Simulation summary

With r2SCAN+rVV10, we obtain for TlGd2CuSe4 (Cmcm, No. 63) a volume of the unit cell (32 atoms) of 826.9 Å³.
Calculations on ScHfZr (Cmcm, No. 63) with DFT-r2SCAN yield a volume of the unit cell (Z = 4) of 280.1 Å³.